Simulation summary

monoclinic Y3Cu2Zn4 (C2/m) was studied in r²SCAN, where its shear modulus equals 28.2 GPa, its Young's modulus equals 75.2 GPa, its Poisson ratio equals 0.33, its density equals 6.24 g/cm³, its hydrostatic bulk modulus equals 68.7 GPa and its universal anisotropy index equals 0.72. Within r²SCAN, tetragonal Ba2RhPtGa (P4/nmm) is found to have a shear modulus of 18.1 GPa, a Young's modulus of 47.4 GPa, a Poisson ratio of 0.31, a density of 7.24 g/cm³, a hydrostatic bulk modulus of 39.7 GPa and a universal anisotropy index of 1.3.